First-principles data

## Ti3NbIn2C2 (space group #156)
r²SCAN, with independent particles results
thin-film extinction coefficient (k) at λ = 365 nm: 2.25
thin-film refractive index (n) at λ = 365 nm: 2.83